Computed values

Within SCAN+rVV10, SrTeV2O8 (No. 12) (remark: doubtful: the cell may not be fully relaxed) is found to have a calculated electronic band gap of 1.76 eV.

Within hybrid DFT (HSE06), Zn2GeSiP4 (No. 82) is found to have a calculated electronic band gap of 1.89 eV.

Ba3MgGe2O8 (No. 147) was studied in hybrid DFT (HSE06), where its calculated electronic band gap equals 5.74 eV.

Within hybrid DFT (HSE06), HfTa2Zn3 (No. 123) is found to have a calculated electronic band gap of 0.00 eV.

SrAg3Mn4O12 (Im-3) was studied in hybrid DFT (HSE06), where its calculated electronic band gap equals 0.00 eV.

Zn2GaSbN4 (Pmn21) was studied in hybrid DFT (HSE06), where its calculated electronic band gap equals 1.76 eV.

Within DFT (r2SCAN), LuIr3B2 (P6/mmm) is found to have a calculated electronic band gap of 0.00 eV.

Within r2SCAN+rVV10, Sr2PdAu3Bi4 (P-4m2) is found to have a calculated electronic band gap of 0.00 eV.

WRhCu2 (No. 123) was studied in HISS (remark: doubtful: it relaxed to a cell whose proportions differ from the given one's by over 8%), where its calculated electronic band gap equals 0.00 eV.

Within hybrid DFT (HSE06), AgCuI2Br6 (No. 2) is found to have a calculated electronic band gap of 0.56 eV.

Within hybrid DFT (HSE06), Ac2GeF8 (No. 5) is found to have a calculated electronic band gap of 5.84 eV.

Cs2RbVBr6 (No. 225) was studied in hybrid DFT (HSE06), where its calculated electronic band gap equals 2.87 eV.

Within DFT (r2SCAN), La2Rh5Zn2Bi (No. 127) is found to have a calculated electronic band gap of 0.00 eV.

Li2BeGeSe4 (I-4) was studied in hybrid DFT (HSE06), where its calculated electronic band gap equals 2.86 eV.

Within TM, Hf2TeS3 (No. 164) is found to have a calculated electronic band gap of 0.18 eV.

Within hybrid DFT (HSE06), ScTiPt2 (Pmma) is found to have a calculated electronic band gap of 0.00 eV.

La3Mg7Ag4 (No. 12) was studied in DFT (r2SCAN), where its calculated electronic band gap equals 0.00 eV.

Within BEEF-vdW, Cd2Mg3S3Se2 (No. 44) ((010) in-plane biaxial strain of -0.8%) is found to have a calculated electronic band gap of 1.94 eV.

Zr3TiO8 (No. 215) (under 7.5 GPa pressure) was studied in DFT (PBEsol), where its calculated electronic band gap equals 3.46 eV.

ZrNbN2 (Pbcm) was studied in DFT (r2SCAN), where its calculated electronic band gap equals 0.00 eV.

Within HISS, LuNiSi (No. 109) (fixed CeNiSi cell) is found to have a calculated electronic band gap of 0.00 eV.

Bi3ZrGe6O18 (No. 143) was studied in hybrid DFT (HSE06), where its calculated electronic band gap equals 1.07 eV.

Ba3In2O5Se (No. 123) was studied in DFT (r2SCAN), where its calculated electronic band gap equals 0.91 eV.

In experiments on Rb3Ta2AsS11 (Cc), the optical gap is 2.21 eV (powder, electronic absorption spectroscopy). Within hybrid DFT (HSE06), Rb3Ta2AsS11 (No. 9) is found to have a calculated electronic band gap of 2.78 eV.